DFT results

Formula	Symmetry	Theory	Remark	Result
ZnZrRuRh	F-43m	DFT-PBEsol	-	unit cell volume 240.3 Å³; number of atoms in the cell 16
BiF3	Pm-3m	DFT-PBE	-	volume of the unit cell 95.07 Å³; number of formula units Z 1
RuTa3S7Se	P3m1	PBE+D3(BJ)	-	unit-cell volume 216.8 Å³; number of formula units Z 1; volume per atom 18.07 Å³
HfV2CN2	I4/mmm	DFT-PBEsol	-	unit-cell volume (Z = 2) 117.4 Å³; volume per atom 9.783 Å³
FeLa2NaO6	P2_1/c	DFT-PBE	-	unit cell volume (20 atoms) 257.4 Å³
HgZnAsO4	C2/m	r²SCAN+rVV10	-	cell volume V (28 atoms) 446.6 Å³
Ni3Cd2TeO8	P4_332	r²SCAN+U	-	cell volume V (Z = 4) 676.5 Å³
TiPb2PoO6	C2/m	hybrid DFT (HSE06)	-	cell volume V 279.8 Å³; number of atoms in the cell 20
PdNiLa2Si4	Amm2	DFT (r2SCAN)	-	cell volume 301.3 Å³; number of atoms in the cell 16
MnO2	I-4	r²SCAN+U	-	unit cell volume 171.8 Å³; number of formula units Z 4
Hg2Sr	P6/mmm	DFT (r2SCAN)	-	unit cell volume 85.89 Å³; number of atoms in the cell 3
ordered Sn0.5Ge0.5O2	Cmmm	PBE+D3	-	unit-cell volume 134.3 Å³; number of atoms in the cell 12
Ir3AgNi	Cm	MACE-MPA-0 (machine-learned potential)	-	cell volume V (10 atoms) 144.0 Å³
Sn2CoHf2	C2/m	DFT (r2SCAN)	-	volume of the unit cell 392.4 Å³; number of atoms in the cell 20
Pb3Ge3Si2	Pmm2	DFT (r2SCAN)	-	volume of the unit cell (Z = 1) 228.2 Å³
Mn5Fe2S8	Amm2	DFT (r2SCAN)	-	cell volume (Z = 2) 639.0 Å³
Cd6SSe5	P3m1	PET-OMat-S (machine-learned potential)	-	unit cell volume 351.1 Å³; number of atoms in the cell 12; volume per atom 29.26 Å³
Cr2V	P2_1/m	PET-OMat-S (machine-learned potential)	-	unit-cell volume 72.50 Å³; number of atoms in the cell 6; volume per atom 12.08 Å³
rock-salt GeSe	Fm-3m	CHGNet 0.3.0 (machine-learned potential)	-	unit cell volume 181.9 Å³; number of atoms in the cell 8; volume per atom 22.74 Å³
high-temperature hexagonal Al2BaO4	-	hybrid DFT (HSE06)	-	unit cell volume 208.8 Å³; number of formula units Z 2; volume per atom 14.91 Å³
NbW2TiO8	Imm2	MACE-MPA-0 (machine-learned potential)	doubtful: it relaxed to a cell whose proportions differ from the given one's by over 8%	unit cell volume 288.3 Å³; number of atoms in the cell 24
HgSiS	Pmn2_1	PET-OMAD-S (machine-learned potential)	-	volume of the unit cell 121.3 Å³; number of formula units Z 2
rock-salt SnSe	Fm-3m	DFT-PBEsol	-	unit cell volume (Z = 4) 209.8 Å³
La3ScO6	P21/c	hybrid DFT (HSE06)	-	cell volume 303.8 Å³; number of formula units Z 2; volume per atom 15.19 Å³
CdHgSBr	Cmmm	OFR2	-	cell volume V (32 atoms) 854.4 Å³; volume per atom 26.70 Å³
NiCoHfSi2	I-4m2	DFT-PBEsol	-	volume of the conventional unit cell 131.0 Å³; number of formula units Z 2
Pt2PdNi6	P4_2/mnm	DFT (r2SCAN)	-	unit-cell volume 220.7 Å³; number of atoms in the cell 18
Hf2NbSi2	P4/mbm	DFT (r2SCAN)	-	unit cell volume (10 atoms) 172.3 Å³; volume per atom 17.23 Å³
Cd6SSe2Te3	Pm	PET-OMAD-S (machine-learned potential)	-	unit-cell volume (12 atoms) 364.6 Å³
GaAlTeSe2	Cm	PBEsol+D3(BJ)	-	cell volume V 235.2 Å³; number of atoms in the cell 10
FeNiB2	Amm2	DFT-PBEsol	-	cell volume V (Z = 2) 62.46 Å³
Ag2CuIn2	C2/m	DFT (r2SCAN)	-	conventional cell volume 187.2 Å³; number of atoms in the cell 10